Computed values

monoclinic LiVSi2O6 in #15
functional: r2SCAN+U
energy above hull: 0.0 meV/atom
density: 3.36 g/cm³

orthorhombic CaV2O4 in #20
functional: r2SCAN+U
rms displacement at 298 K (Ca, a): 0.059 Å
rms displacement at 298 K (Ca, b): 0.072 Å
rms displacement at 298 K (Ca, c): 0.078 Å
rms displacement at 298 K (V, a): 0.058 Å
rms displacement at 298 K (V, b): 0.057 Å
rms displacement at 298 K (V, c): 0.057 Å

tetragonal Cd3BeTe4 in #121, V_Te, at the chemical potential limit most favorable to the defect
functional: r2SCAN+rVV10 with HSE06 band edges
formation energy with Fermi level in mid gap: 1.64 eV

orthorhombic BiO(IO3) in #29, Mg_Bi, assuming phase equilibrium with the bulk decomposition products
functional: r2SCAN+rVV10 with HSE06 band edges
formation energy with Fermi level in mid gap: 1.36 eV

monoclinic C2H5ClCuO4 in #14
functional: r2SCAN+rVV10
electrons per atom (filled shells, Cu 3d): 9.2
band centre from the valence band top (filled shells, Cu 3d): -2.06 eV
electrons per atom (filled shells, H 1s): 0.5
band centre from the valence band top (filled shells, H 1s): -6.36 eV
electrons per atom (filled shells, C 2p): 2.2
band centre from the valence band top (filled shells, C 2p): -5.92 eV

MgNi2AsO6 in P1
functional: r2SCAN+U
net magnetic moment: 0.0 μB/atom

orthorhombic V3Ru3Rh2 in #47
functional: DFT (r2SCAN)
states at the Fermi level: 0.92 per eV per atom

hexagonal Zr4GaSnC2 in #187
functional: DFT (r2SCAN)
volume: 18 Å³/atom

Lu3TaO7 in C2221
functional: DFT (r2SCAN)
strongest infrared line: 307 cm-1
strongest infrared line's intensity: 1100 km/mol
total infrared intensity: 11151 km/mol
highest polar longitudinal frequency: 913 cm-1

monoclinic Pb3Bi2O8 in #12
functional: r2SCAN shifted to the HSE06 gap
refractive index at 589 nm (along b): 2.40
refractive index at 589 nm (at 53° from a): 2.48
refractive index at 589 nm (at 29° from c): 2.65

trigonal Nb3WCr8 in #156
functional: DFT (r2SCAN)
log moment slope with log volume: 33.8
hydrostatic bulk modulus: 202 GPa

orthorhombic BiCuSCl2 in #63, conduction-band electrons
functional: HSE06 + spin-orbit coupling
highest power factor over relaxation time (300 K): 7.7 ×10¹⁰ W/(m K² s)
highest power factor over relaxation time (600 K): 18 ×10¹⁰ W/(m K² s)
highest power factor over relaxation time (900 K): 26 ×10¹⁰ W/(m K² s)

monoclinic CoMn2AuO6 in #12
functional: r2SCAN+U
remark: the magnetic order is undecided
largest atomic moment: 2.66 μB
magnetisation: 0.00 T
lead of parallel spins over the best other order: 0.0 meV per magnetic atom

tetragonal RhPt2 in #139
functional: DFT (r2SCAN)
magnetisation: 0.52 T
spin polarisation at Fermi level: 11 %

orthorhombic Sc3CO2 in #71
functional: DFT (r2SCAN)
colour CIELAB (L*): 46
colour CIELAB (a*): -15
colour CIELAB (b*): -13
colour CIELAB (C*): 19

scheelite SrWO4 in I41/a, (101) surface
functional: r2SCAN+rVV10
surface energy: 0.8 J/m2